Simulation summary

Formula	Space group	Functional	Result
Ni7MnO8	Fm-3m	r2SCAN+U	unit cell volume (64 atoms) 599.0 Å³
La4IrTeS2	P2/m	r2SCAN+rVV10	unit cell volume 224.7 Å³; number of formula units Z 1
SrLaIr	P3m1	DFT-r2SCAN	conventional cell volume (Z = 1) 108.9 Å³
Ge2SnC3	P3m1	rev-vdW-DF2	cell volume V 82.92 Å³; number of atoms in the cell 6; volume per atom 13.82 Å³
Mo3WSe12	R-3	DFT-PBEsol	unit-cell volume (hexagonal axes) 1025 Å³; number of atoms in the cell 48; volume per atom 21.35 Å³
TiAu2Ga	P63/mmc	SevenNet-l3i5 (machine-learned potential)	conventional cell volume (8 atoms) 143.3 Å³; volume per atom 17.91 Å³
PdNiCu4	P4/mmm	r2SCAN+rVV10	volume of the conventional unit cell 70.31 Å³; number of formula units Z 1; volume per atom 11.72 Å³
HfCo2PdSi4	Pm	SevenNet-0 (machine-learned potential)	volume of the unit cell (8 atoms) 110.9 Å³
HfGaAl	P-6m2	MS1	cell volume (3 atoms) 51.35 Å³
Cr3Si-type Nb3Pt	-	DFT-r2SCAN	volume of the conventional unit cell 138.0 Å³; number of formula units Z 2; volume per atom 17.25 Å³
anatase TiO2	I41/amd	DFT-HSE06	unit cell volume 135.6 Å³; number of atoms in the cell 12
Y3AsP2O12	C222	DFT-HSE06	unit cell volume 759.3 Å³; number of formula units Z 2
Cs2ZnPb	Cmcm	DFT-HSE06	unit cell volume 743.2 Å³; number of atoms in the cell 16; volume per atom 46.45 Å³
wurtzite CdS	P63mc	r2SCAN+D3(BJ)	cell volume (4 atoms) 100.1 Å³
Ba3PSb	Pmmn	PET-OMAD-S (machine-learned potential)	cell volume 385.0 Å³; number of formula units Z 2; volume per atom 38.50 Å³
RbMn3FeO8	Cm	r2SCAN+U	unit cell volume (Z = 2) 286.0 Å³